DFT results

Ba2Pt4Ga3Al (space group P-4m2); r2SCAN; lightness in the CIE L*a*b* color space: 81; CIELAB red-green coordinate a*: 2; CIELAB b*: 11; chroma in the CIE L*a*b* colour space: 11